With r2SCAN meta-GGA, we obtain for GeVO4 in I41/amd a cell volume V (24 atoms) of 246.7 Å³ and a volume per atom of 10.28 Å³.